Simulation summary

| crystal | space group | system | functional | remark | result |
|---|---|---|---|---|---|
| C2H4S2 | Pna21 | +1.5% shear, axes [010] and [100] | r2SCAN+D3(BJ) | doubtful: the cell may not be fully relaxed | E_strained − E_unstrained -0.001 meV atom⁻¹ |
| Ti6O | P-31c | +1% (0001) biaxial strain | SevenNet-0 (machine-learned potential) | - | E_strained − E_unstrained 1.613 meV atom⁻¹; direction-averaged in-plane stress σip (positive for tension) 1.629 GPa |
| Zr4P3O | Cmmm | +2.4% shear, axes [001] and [010] | PET-OMat-S (machine-learned potential) | - | E_strained − E_unstrained 1.280 meV atom⁻¹; τ 1.021 GPa |
| ZnCd3S3Te | P3m1 | +1% uniaxial strain parallel to [11-20] | Stillinger-Weber (force field) | - | E_strained − E_unstrained 0.724 meV atom⁻¹; applied uniaxial stress (σ > 0 for tension) 0.887 GPa |
| Ba2SeH2 | I4/mmm | +1% (100) biaxial strain | PET-OMat-S+D3(BJ) (machine-learned potential) | - | E_strained − E_unstrained 1.160 meV atom⁻¹; direction-averaged in-plane stress σip (positive for tension) 0.774 GPa |
| GeSi5 | P2/c | under biaxial strain of +3% in the (001) plane, other dimensions fixed | MACE-MPA-0 (machine-learned potential) | - | E_strained − E_unstrained 20.64 meV atom⁻¹; direction-averaged in-plane stress σip (positive for tension) 5.014 GPa |
| SnHgCuAgS4 | I-4 | under biaxial strain of +1.5% in the (100) plane, other dimensions fixed | r2SCAN+D3(BJ) | - | E_strained − E_unstrained 4.265 meV atom⁻¹; direction-averaged in-plane stress σip (positive for tension) 1.953 GPa |
| Mg4Na2Cs2SbAs3 | I4mm | -1.2% (001) biaxial strain | WC | - | E_strained − E_unstrained 1.583 meV atom⁻¹; direction-averaged in-plane stress σip (positive for tension) -0.726 GPa |
| CdCN2 | R-3m | +1.2% shear strain between [11-20] and [0001] | PBEsol | - | E_strained − E_unstrained 0.070 meV atom⁻¹; τ 0.141 GPa |
| AlInLi2SeS3 | P1 | +0.8% (001) biaxial strain | BEEF-vdW | - | E_strained − E_unstrained 0.340 meV atom⁻¹; direction-averaged in-plane stress σip (positive for tension) 0.332 GPa |
| AlB2N3 | Imm2 | -1.5% uniaxial strain along [010], other dimensions held | optPBE-vdW | - | E_strained − E_unstrained 3.613 meV atom⁻¹; applied uniaxial stress (σ > 0 for tension) -10.22 GPa |
| InPd3 | Pm-3m | +1.5% (111) biaxial strain | MACE-MPA-0 (machine-learned potential) | - | E_strained − E_unstrained 4.734 meV atom⁻¹; direction-averaged in-plane stress σip (positive for tension) 2.910 GPa |
| ZnW2O4 | Fd-3m | under biaxial strain of -2.25% in the (111) plane, other dimensions fixed | PBEsol | doubtful: two programs disagree under PBEsol | E_strained − E_unstrained 18.39 meV atom⁻¹ |
| Ga2Al2NP3 | P3m1 | -1.5% uniaxial strain along [0001] | GFN1-xTB (tight binding) | - | E_strained − E_unstrained 1.724 meV atom⁻¹; applied uniaxial stress (σ > 0 for tension) -1.855 GPa |
| SbRh3 | Pm-3m | -2.4% biaxial strain in the (001) plane | PET-OMat-S (machine-learned potential) | - | E_strained − E_unstrained 20.12 meV atom⁻¹; direction-averaged in-plane stress σip (positive for tension) -9.101 GPa |
| TiFe4Si3 | P4/mmm | +1% (001) biaxial strain | r²SCAN | - | E_strained − E_unstrained 3.545 meV atom⁻¹; direction-averaged in-plane stress σip (positive for tension) 5.446 GPa |
| HfTiVN3 | P3m1 | +1.6% biaxial strain in the (0001) plane | PET-OMat-S (machine-learned potential) | - | E_strained − E_unstrained 6.262 meV atom⁻¹; direction-averaged in-plane stress σip (positive for tension) 6.280 GPa |
| orthorhombic TiBaO3 | - | +4.5% shear, axes [010] and [100] | vdW-DF-C09 | - | E_strained − E_unstrained 10.49 meV atom⁻¹; τ 5.831 GPa |
| PdSrH4 | Immm | +4.5% shear, axes [001] and [100] | PBEsol | - | E_strained − E_unstrained 0.921 meV atom⁻¹; τ 0.554 GPa |
| tetragonal SrTiO3 | I4/mcm | +2% uniaxial strain along [100], other dimensions held | PBEsol | - | E_strained − E_unstrained 4.514 meV atom⁻¹; applied uniaxial stress (σ > 0 for tension) 6.101 GPa |
| Sb4Ta2O11 | P-1 | -1.5% biaxial strain in the (001) plane | PBEsol | - | E_strained − E_unstrained 4.732 meV atom⁻¹; direction-averaged in-plane stress σip (positive for tension) -3.449 GPa |
| phenacite-type Zn2GeO4 | - | -2% uniaxial strain parallel to [0001] | rigid-ion Morse (force field) | - | E_strained − E_unstrained 2.567 meV atom⁻¹; applied uniaxial stress (σ > 0 for tension) -3.131 GPa |
| IrTaSi | F-43m | -0.75% (001) biaxial strain | BLYP | - | E_strained − E_unstrained 1.573 meV atom⁻¹; direction-averaged in-plane stress σip (positive for tension) -1.872 GPa |
| SrCO3 | R3m | +2% uniaxial strain along [1-100] | PBEsol | - | E_strained − E_unstrained 1.846 meV atom⁻¹; applied uniaxial stress (σ > 0 for tension) 2.325 GPa |
| Pt2IBr3 | P1 | -2% (001) biaxial strain | r²SCAN | - | E_strained − E_unstrained 1.482 meV atom⁻¹; direction-averaged in-plane stress σip (positive for tension) -0.406 GPa |
| 3R-MoSe2 | R3m | -1% uniaxial strain parallel to [11-20] | LDA | - | E_strained − E_unstrained 1.108 meV atom⁻¹; applied uniaxial stress (σ > 0 for tension) -1.829 GPa |
| GaScHf4N2 | P-6m2 | -1% uniaxial strain parallel to [1-100] | PET-MAD-S 1.6 (machine-learned potential) | - | E_strained − E_unstrained 1.285 meV atom⁻¹; applied uniaxial stress (σ > 0 for tension) -2.468 GPa |
| Pb4SiGe3 | P3m1 | -2.25% biaxial strain in the (10-10) plane | SevenNet-0 (machine-learned potential) | - | E_strained − E_unstrained 3.205 meV atom⁻¹; direction-averaged in-plane stress σip (positive for tension) -0.655 GPa |
| CoPt6In | P4/mmm | +1% biaxial strain in the (001) plane, other dimensions held | PBEsol | not the ground state | E_strained − E_unstrained 4.824 meV atom⁻¹; direction-averaged in-plane stress σip (positive for tension) 4.998 GPa |
| rhombohedral AlBiO3 | R3c | under biaxial strain of +2% in the (10-10) plane, other dimensions fixed | MACE-MPA-0 (machine-learned potential) | - | E_strained − E_unstrained 7.291 meV atom⁻¹; direction-averaged in-plane stress σip (positive for tension) 4.761 GPa |
| GdH3 | P63/mmc | +2% (0001) biaxial strain | PET-OMat-S (machine-learned potential) | - | E_strained − E_unstrained 5.715 meV atom⁻¹; direction-averaged in-plane stress σip (positive for tension) 4.306 GPa |
| TaNbIr6 | P-6m2 | +4.5% biaxial strain in the (0001) plane | SevenNet-0 (machine-learned potential) | - | E_strained − E_unstrained 39.07 meV atom⁻¹; direction-averaged in-plane stress σip (positive for tension) 8.976 GPa |